DFT results

crystal & space group & case & functional & transition level above valence band (+1/0) [eV] & transition level below conduction band (+1/0) [eV] \\
\hline
tetragonal Cd₂TeSe & P4̄m2, #115 & hydrogen interstitial & HSE06 & 1.34 & 0.01 \\